Calculated properties

Formula, Symmetry, Theory, Remark, Magnetic moment per formula unit [μB]
cubic FeIrNiGa intermetallic, No. 216, r2SCAN+rVV10, -, 3.99
trigonal TiMgTeO6, No. 149, r2SCAN+U, -, 0.00
tetragonal CrV2ZnN (chromium vanadium zinc nitride), No. 123, LDA, doubtful, 0.00
rhombohedral Sr3Fe2Se6O18, No. 167, r2SCAN+U, -, 0.00